DFT results

orthorhombic Y2ScHf3Ir6 in Immm; MACE-MPA-0 (machine-learned potential) (remark: doubtful: it relaxed to a cell whose proportions differ from the given one's by over 8%); transverse speed of sound in a polycrystal: 1.272 km/s; elastic Debye temperature: 163.0 K
trigonal Mn2Co3Ge in P-3m1, at 6 GPa; DFT-PBEsol; transverse speed of sound in a polycrystal: 3.569 km/s; elastic Debye temperature: 534.6 K
monoclinic Cs2TeBr4I2 in C2/m; DFT-PBEsol (remark: doubtful: it relaxed to a cell whose proportions differ from the given one's by over 8%); transverse speed of sound in a polycrystal: 1.133 km/s; elastic Debye temperature: 111.2 K
LaYO4 in Cm; DFT-PBEsol; transverse speed of sound in a polycrystal: 3.135 km/s; elastic Debye temperature: 435.8 K
K3TaSe3S in Cm; DFT-PBEsol; transverse speed of sound in a polycrystal: 1.558 km/s; elastic Debye temperature: 163.4 K
tetragonal Cs2NiCl5 in P4/mmm; DFT (r2SCAN); transverse speed of sound in a polycrystal: 1.676 km/s; elastic Debye temperature: 173.2 K
Se2O in C2; rev-vdW-DF2; transverse speed of sound in a polycrystal: 1.554 km/s; elastic Debye temperature: 193.9 K
Mn2Pd12BiSb in I4/mmm; PET-OMat-S (machine-learned potential); transverse speed of sound in a polycrystal: 2.052 km/s; elastic Debye temperature: 272.0 K
monoclinic NaSO2Br in P2_1/m; DFT (r2SCAN) (remark: doubtful: it relaxed to a cell whose proportions differ from the given one's by over 8%); transverse speed of sound in a polycrystal: 1.225 km/s; elastic Debye temperature: 148.5 K
orthorhombic Hf4Zr2AlAs2 in Amm2; PET-OMat-S (machine-learned potential); transverse speed of sound in a polycrystal: 2.328 km/s; elastic Debye temperature: 285.7 K
monoclinic KC2N2Br in C2/m; DFT-PBEsol; transverse speed of sound in a polycrystal: 1.194 km/s; elastic Debye temperature: 138.2 K
triclinic AlPS2Se2 in P1; DFT (r2SCAN); transverse speed of sound in a polycrystal: 2.285 km/s; elastic Debye temperature: 258.1 K
orthorhombic LaYIn2O6 in Pmn2_1; SevenNet-0 (machine-learned potential); transverse speed of sound in a polycrystal: 2.832 km/s; elastic Debye temperature: 392.8 K
TaMoNiPt in Pmmm; DFT-PBEsol; transverse speed of sound in a polycrystal: 2.749 km/s; elastic Debye temperature: 376.2 K
tetragonal CrFe2AuN in P4/mmm; DFT-PBEsol; transverse speed of sound in a polycrystal: 3.042 km/s; elastic Debye temperature: 450.9 K
cubic Co4Al3Si in Im-3m; hybrid DFT (HSE06) (remark: doubtful); transverse speed of sound in a polycrystal: 4.236 km/s; elastic Debye temperature: 626.5 K